Simulation summary

* WSTe (P-3m1, #164): optB88-vdW cell volume 134.6 Å³, number of atoms in the cell 6
* LiGaSTe (I212121, #24): PET-OMAD-S+D3(BJ) (machine-learned potential) volume of the unit cell (16 atoms) 364.5 Å³, volume per atom 22.78 Å³
* Ga3PAs2 (Imm2): PBEsol cell volume V 261.2 Å³, number of atoms in the cell 12
* TaSn2Se4Te2 (P3m1, #156): SCAN+rVV10 unit cell volume 240.7 Å³, number of formula units Z 1
* CdSr2Ca2O5 (Cm, #8): SevenNet-l3i5 (machine-learned potential) unit cell volume 308.7 Å³, number of formula units Z 2
* Sc4Ga3AlN8 (Pm, #6): PET-OMAD-S (machine-learned potential) volume of the conventional unit cell (16 atoms) 198.7 Å³
* TlInO2Cl2 (P2/c, #13): r2SCAN+rVV10 unit cell volume (Z = 2) 240.7 Å³
* KCuSe (R-3c, #167): r2SCAN+rVV10 conventional cell volume (hexagonal axes, 54 atoms) 1529 Å³
* SbPTeSe2 (Cm, #8): r2SCAN+rVV10 unit cell volume (20 atoms) 552.2 Å³, volume per atom 27.61 Å³
* Ni2Rh4Zn (C2/m, #12): r2SCAN unit cell volume 180.6 Å³, number of formula units Z 2
* In4N3Sb (R3m, #160): PBEsol conventional cell volume (hexagonal axes, Z = 3) 457.8 Å³, volume per atom 19.08 Å³
* Ba2MnScO5 (Pbam, #55): r2SCAN+U cell volume 536.8 Å³, number of formula units Z 4